First-principles data

At the PET-OMat-S (machine-learned potential) level, HfMoCN (R3m) shows a volume of the unit cell (hexagonal axes, Z = 3) of 133.9 Å³.